Calculated properties

r²SCAN predicts that orthorhombic Al₂Ge₃N₄ (Pca2₁) has a unit cell volume (Z = 8) of 964.1 Å³.
PET-OMAD-S (machine-learned potential) predicts that tetragonal AuGa₂ (I4/mcm) has a volume of the unit cell (Z = 4) of 211.1 Å³ and a volume per atom of 17.59 Å³.
r2SCAN+rVV10 gives monoclinic Pb₂SnBr₆ (C2/m) a volume of the conventional unit cell (18 atoms) of 571.1 Å³ and a volume per atom of 31.73 Å³.
vdW-DF predicts that hexagonal ZrWS₄ (P6̄m2) has a unit cell volume of 130.7 Å³, a number of formula units Z of 1 and a volume per atom of 21.79 Å³.
PET-OMat-S (machine-learned potential) gives tetragonal Ca₄Bi₂O (I4/mmm) a cell volume V of 378.5 Å³ and a number of formula units Z of 2.
PBEsol+D3 gives hexagonal InGa₂P₃ (P6₃mc) a unit cell volume of 262.4 Å³ and a number of atoms in the cell of 12.
r2SCAN+D3(BJ) gives monoclinic In₃AlP₄ (Cm) a unit cell volume of 383.6 Å³, a number of formula units Z of 2 and a volume per atom of 23.98 Å³.
PBE+D3 predicts that hexagonal BaTl₂ (P6/mmm) has a conventional cell volume (Z = 1) of 105.5 Å³ and a volume per atom of 35.16 Å³.
r2SCAN+rVV10 predicts that tetragonal Ta₂Co (I4/mcm) has a unit cell volume of 181.9 Å³ and a number of formula units Z of 4.
r²SCAN predicts that tetragonal Sn₃Te (P4/mmm) has a unit-cell volume of 120.1 Å³, a number of atoms in the cell of 4 and a volume per atom of 30.03 Å³.
r2SCAN+rVV10 predicts that monoclinic NaNpCl₆ (C2/m) has a unit-cell volume (16 atoms) of 450.6 Å³ and a volume per atom of 28.16 Å³.
r²SCAN predicts that monoclinic Li₃MnU₂Se₆ (C2/m) has a unit cell volume of 550.3 Å³ and a number of formula units Z of 2.